First-principles data

compound & space group & theory & DOS(E_F) (with SOC) [per eV per atom] \\
\hline
Sc8Cu2Au & C2/m & DFT (r2SCAN) & 0.65 \\
TiNbSi2Sb2 & P4mm & DFT (r2SCAN) & 0.32 \\
TmIrSn & P-62m & DFT (r2SCAN) & 0.58 \\
Dy6Ni2Sn & Immm & DFT (r2SCAN) & 0.84 \\